Simulation summary

Task: estimate the rev-vdW-DF2 result for GeSc4STe6 (space group P-3m1, No. 164) (remark: doubtful: the gap is so narrow that the bands may be crossed or inverted).
Answer: computed band gap 0.10 eV

Q: What does r2SCAN+rVV10 give for Mn4CrTe8 (space group C2/m, No. 12)?
A: The elastic constant (C44) is 27.9 GPa, the elastic constant (C55) is 24.8 GPa, the elastic constant (C66) is 26.2 GPa, the elastic constant (C15) is -4.6 GPa, the elastic constant (C25) is -4.6 GPa and the elastic constant (C35) is 0.8 GPa.

Task: estimate the r2SCAN with spin–orbit coupling result for electrons in SmAsO4 (space group I41/amd).
Answer: Seebeck coefficient at 600 K (doping 1e+18 per cm³) -487 μV/K, Seebeck coefficient at 600 K (doping 1e+19 per cm³) -292 μV/K and Seebeck coefficient at 600 K (doping 1e+20 per cm³) -120 μV/K

Task: estimate the r2SCAN+rVV10 result for the (010) surface of BaCaMgSbAs (space group Cmc21) (ending in Ba over Sb).
Answer: computed gap at face 0.76 eV

Q: What does r2SCAN with HSE06's shift give for amorphous Hf76Y18Si6 oxide (remark: a learned potential made the glass)?
A: The computed Tauc gap is 5.628 eV and the refractive index at 633 nm is 2.042.

Q: What does r2SCAN+U+rVV10 shifted to the HSE06 gap give for RbCoFeCl6 (space group C2, No. 5)?
A: The onset of direct absorption at 1 per μm is 2.86 eV, the computed onset above band gap is 0.04 eV, the onset of direct absorption at 10 per μm is 3.44 eV, the direct absorption at 589 nm is 0.00 per μm and the efficiency of an ideal solar cell 0.5 μm thick by direct absorption is 6.0 %.

Task: estimate the r2SCAN with spin–orbit coupling result for mobile holes (h⁺) in Y3Ga5TiO14 (space group P321, No. 150).
Answer: Seebeck coefficient at 300 K (doping 1e+18 per cm³) 676 μV/K, Seebeck coefficient at 300 K (doping 1e+19 per cm³) 478 μV/K, Seebeck coefficient at 300 K (doping 1e+20 per cm³) 280 μV/K and Seebeck coefficient at 300 K (doping 1e+21 per cm³) 90 μV/K

Task: estimate the r2SCAN result for the (010) face of ZrSi2-type hafnium disilicide (top layer Si, then Hf).
Answer: work function 4.25 eV
In experiments on HfSi2 (Cmcm), the work function is 4.51 eV (298 K).